MgCd2Be2Te5 (I-4m2) | GGA-PBEsol (remark: doubtful: two programs disagree under PBEsol) | n_e − n_o: 0.011
Cs4Hg3Cl10 (I4/mmm) | r2SCAN+rVV10 shifted to the HSE06 gap | theoretical blueshift of the absorption onset from the bandgap: 1.46 eV | energy at which direct absorption first reaches 10 per micrometre: 3.73 eV | linear absorption coefficient (direct transitions, 589 nm): 0.00 per μm | ideal solar cell efficiency for a 0.5 μm thick absorber with direct absorption only: 3.9 %
C6H4Cl8N2P4 (P21/c) | r2SCAN+rVV10 | electron effective mass for density of states calculations: 2.7 m₀ | conduction band effective density of states N_c at 300 K: 1.1e+20 per cm³ | spacing of the two lowest CBs: 0.00 eV | hole effective mass m_p*: 1.5 m₀ | hole density-of-states effective mass: 2.7 m₀ | effective DOS N_v (T = 300 K): 1.1e+20 per cm³
amorphous La2O3, Nb on La's site | HSE06 hybrid DFT (remark: this method missed its lab check; a learned potential made the glass; only 2 of 6 sites gave a value) | standard deviation of the site distribution of vertical levels for the +2 to +1 transition, referenced to the valence band top: 0.04 eV | standard deviation of the site distribution of vertical levels for the +1 to 0 transition, referenced to the valence band top: 0.29 eV